Computed values

Au4SnSb (P1) | r2SCAN meta-GGA | plasma frequency: 5.59 eV | rms electron group velocity at EF: 8.74 ×10⁵ m/s | product of resistivity and mean free path: 14.6 ×10⁻¹⁶ Ω m² | smallest intraband plasma frequency: 5.37 eV | largest principal plasma frequency: 5.86 eV | ρλ along the most favorable axis: 13.7 ×10⁻¹⁶ Ω m²
Au8Ge3Bi3 (C2/m) | r2SCAN meta-GGA | plasma frequency: 4.86 eV | rms electron group velocity at EF: 7.14 ×10⁵ m/s | product of resistivity and mean free path: 15.9 ×10⁻¹⁶ Ω m² | smallest intraband plasma frequency: 3.85 eV | largest principal plasma frequency: 5.44 eV | ρλ along the most favorable axis: 13.2 ×10⁻¹⁶ Ω m²
La2NiIr3Ge4 (P-4m2) | r2SCAN meta-GGA | plasma frequency: 3.71 eV | rms electron group velocity at EF: 4.46 ×10⁵ m/s | product of resistivity and mean free path: 17.3 ×10⁻¹⁶ Ω m² | smallest intraband plasma frequency: 1.80 eV | largest principal plasma frequency: 4.36 eV | ρλ along the most favorable axis: 12.8 ×10⁻¹⁶ Ω m²
FeNi5 (C2/m) | r2SCAN meta-GGA | plasma frequency: 6.12 eV | rms electron group velocity at EF: 4.41 ×10⁵ m/s | product of resistivity and mean free path: 8.19 ×10⁻¹⁶ Ω m² | smallest intraband plasma frequency: 6.00 eV | largest principal plasma frequency: 6.21 eV | ρλ along the most favorable axis: 7.72 ×10⁻¹⁶ Ω m²